crystal, symmetry, method, result
In3GaAs3Sb, "Pm, monoclinic", SOGGA, conventional cell volume 224.3 Å³; number of formula units Z 1
AgZnIn, F-43m, r2SCAN, conventional cell volume (Z = 4) 252.2 Å³
Mn6Sc2S9, P-31m, r2SCAN, conventional cell volume (Z = 1) 314.3 Å³
Fe2NbVO6, "R3, rhombohedral", r2SCAN, conventional cell volume (hexagonal axes) 317.1 Å³; number of atoms in the cell 30; volume per atom 10.57 Å³
CaPdP, P63/mmc, PBEsol, conventional cell volume 116.6 Å³; number of formula units Z 2
NiPd2Sb2, "Ibam, orthorhombic", r2SCAN, conventional cell volume 356.8 Å³; number of atoms in the cell 20
LiCuHgSiS4, "I-4, tetragonal", r2SCAN, conventional cell volume 317.5 Å³; number of atoms in the cell 16
Cs2PtC2, "P-3m1, trigonal", r2SCAN, conventional cell volume (5 atoms) 146.8 Å³